DFT results

According to r2SCAN meta-GGA, V2AlSb3 (P-4m2, No. 115) has a mean V Bader volume of 12.5 Å^3, a mean Al Bader volume of 10.2 Å^3 and a mean Sb Bader volume of 25.8 Å^3.

According to r2SCAN meta-GGA, CsTlF2 (C2/m, No. 12) has a mean Cs Bader volume of 35.0 Å^3, a mean Tl Bader volume of 31.6 Å^3 and a mean F Bader volume of 16.8 Å^3.

At the r2SCAN meta-GGA level, LaAgAu (Pmma, No. 51) shows a mean La Bader volume of 22.6 Å^3, a mean Ag Bader volume of 25.1 Å^3 and a mean Au Bader volume of 26.1 Å^3.

At the r2SCAN meta-GGA level, Cs2RbZnF6 (Fm-3m, No. 225) shows a mean Cs Bader volume of 34.8 Å^3, a mean Rb Bader volume of 22.8 Å^3, a mean Zn Bader volume of 7.4 Å^3 and a mean F Bader volume of 15.5 Å^3.

At the r2SCAN meta-GGA level, Mn2TaAl (P4/mmm) shows a mean Mn Bader volume of 15.0 Å^3, a mean Ta Bader volume of 16.4 Å^3 and a mean Al Bader volume of 13.0 Å^3.

At the r2SCAN+rVV10 level, Li2TlInCl6 (R-3, No. 148) shows a mean Li Bader volume of 3.6 Å^3, a mean Tl Bader volume of 33.2 Å^3, a mean In Bader volume of 13.4 Å^3 and a mean Cl Bader volume of 30.9 Å^3.

At the r2SCAN meta-GGA level, La2AuGa12 (P4/nbm, No. 125) shows a mean La Bader volume of 23.3 Å^3, a mean Au Bader volume of 23.0 Å^3 and a mean Ga Bader volume of 19.4 Å^3.

At the r2SCAN meta-GGA level, CaMgGe2O6 (C2/c, No. 15) shows a mean Ca Bader volume of 11.7 Å^3, a mean Mg Bader volume of 4.6 Å^3, a mean Ge Bader volume of 7.7 Å^3 and a mean O Bader volume of 14.5 Å^3.